At the r2SCAN with spin–orbit coupling level, Bi1 Cu1 S4 Sn1 (space group #74) (remark: The undoped crystal's own electrons and holes change the coefficient by 10 μV/K or more up to 10²⁰ per cm³ at 300 K, up to 10²⁰ at 600 K and up to 10²¹ at 900 K, and the second set's often at heavier doping and lower temperature too. Those values, of which some even have their sign reversed, hang on the overlap, and on giving electrons and holes the same relaxation time. r2SCAN can close a real gap. HSE06 gives these bands a gap of 0.29 eV) shows a σ/τ at zero doping and T = 300 K of 2.8 ×10¹⁸ per Ω m s, a σ/τ at zero doping and T = 600 K of 6.4 ×10¹⁸ per Ω m s and a σ/τ at zero doping and T = 900 K of 11 ×10¹⁸ per Ω m s.